Simulation summary

Compound; Symmetry; Functional; Remark; Enthalpy of formation [eV/atom]
Ca6Si2SO; C2/m, monoclinic; r²SCAN+rVV10; doubtful: it includes the strain energy of another functional's geometry; -1.38